Computed values

## B(01-12) (R-3m)/Bi₂Se₃(0001) (R-3m) heterointerface
r²SCAN+rVV10 with HSE06 band edges results
VBM of B relative to Bi₂Se₃: 0.67 eV

## CuScS2 [P3m1], interstitial Sc
hybrid DFT (HSE06) results
remark: further charges may be stable
(2+/3+) triple donor level above the valence band: 0.99 eV
(2+/3+) triple donor level below the conduction band: 0.90 eV
(+/2+) double donor level above the valence band: 1.74 eV
(+/2+) double donor level below the conduction band: 0.15 eV

## La4Co3 [R-3m]
DFT (r2SCAN) results
bulk modulus B0: 44 GPa

## Ba1 In3 Zn1 [I4mm]
DFT (r2SCAN) results
lightness in the CIE L*a*b* color space: 80
CIELAB a*: 2
b*: -5
chroma C*: 6

## Cd1 I1 O6 Sc1 [P-31c]
DFT (r2SCAN) results
splitting of the top two valence bands: 0.03 eV

## ordered Sc₀.₅In₀.₅N [R3m]
PET-MAD-S 1.6+D3(BJ) (machine-learned potential) results
C44: 37.77 GPa
polycrystalline Poisson's ratio ν (Hill average): 0.346
longitudinal wave speed cL in a polycrystal: 6.219 km/s
transverse sound velocity vt of the polycrystalline aggregate: 3.019 km/s
Debye temperature from elastic constants: 410.1 K

## LaRh2GaGe [I4mm]
DFT (r2SCAN) results
volume: 18.8 Å³/atom

## Sr₂ZnN₂(110) (I4/mmm)/CdSe(11-20) (P6₃mc) junction
r²SCAN+rVV10 results
work of separation per unit area: 0.84 J/m^2
shortest interatomic distance across the interface: 2.30 Å
interface dipole barrier: -2.09 eV